Simulation summary

Ge2 S1 Te2 (Cmc21, orthorhombic) / r2SCAN+rVV10 / color coordinate L* 74 / a* coordinate in CIELAB color space 1 / CIELAB b* -7 / CIELAB chroma C* 7
yttrium copper germanide YCuGe (P63/mmc, hexagonal) / r2SCAN meta-GGA / color coordinate L* 76 / a* coordinate in CIELAB color space 6 / CIELAB b* 16 / CIELAB chroma C* 17